First-principles data

crystal & symmetry & method & reflection dip wavelength λ_dip [nm] & dip reflectance [%] \\
\hline
ordered ScPt₂In₀.₅Al₀.₅ & P3̄m1 & r2SCAN meta-GGA & 530 & 41 \\
Sc₆NiRu & I4/mmm & r2SCAN meta-GGA & 520 & 41 \\
HfZrRu2 & P4/mmm & r2SCAN meta-GGA & 450 & 47 \\
Cu₅Si & P6̄2m & r2SCAN meta-GGA & 420 & 45 \\
HfRuAl₅ & P4/mmm & r2SCAN meta-GGA & 410 & 42 \\
NiAl3 & Cmcm & r2SCAN meta-GGA & 510 & 58 \\
LaSb₃ & Pm3̄m & r2SCAN+rVV10 & 450 & 61 \\
Ti8CO3 & C2/m & r2SCAN meta-GGA & 430 & 44 \\
Ba2MgIn3Ge4 & P-4m2 & r2SCAN meta-GGA & 700 & 49 \\
Y3Pd4P4 & Immm & r2SCAN meta-GGA & 720 & 38 \\
Zn₂Al₇ & P3̄1m & r2SCAN meta-GGA & 720 & 84 \\
Sr₃Ag₂Sn₄ & C2/m & r2SCAN meta-GGA & 650 & 39 \\
Y2Pt4AuSi3 & P-4m2 & r2SCAN meta-GGA & 470 & 35 \\
Sr4Ag2Au5 & P2/m & r2SCAN meta-GGA & 690 & 48 \\
Sc₄Ir₃Ga & P4/mmm & r2SCAN meta-GGA & 470 & 31 \\
ZrPd₃ & P6₃/mmc & r2SCAN meta-GGA & 740 & 47 \\
TiMo2GaC2 & P63/mmc & r2SCAN meta-GGA & 520 & 46 \\
SrMgRh & Pnma & r2SCAN meta-GGA & 400 & 50 \\
Mg₃PdAl₃Sn₂ & P6̄2m & r2SCAN meta-GGA & 540 & 61 \\
Ba2Ag6In & P-3m1 & r2SCAN meta-GGA & 460 & 58 \\
Sc₂MnInC & P4/mmm & r2SCAN meta-GGA & 510 & 43 \\
IrNb3S8 & C2/m & r2SCAN+rVV10 & 460 & 27 \\
Bi₂InSe₄ & R3̄m & r2SCAN+rVV10 & 580 & 42 \\
Hg₂UF₆ & P3̄1m & r2SCAN+rVV10 & 680 & 4 \\
TiTeS & P3m1 & r2SCAN+rVV10 & 410 & 32 \\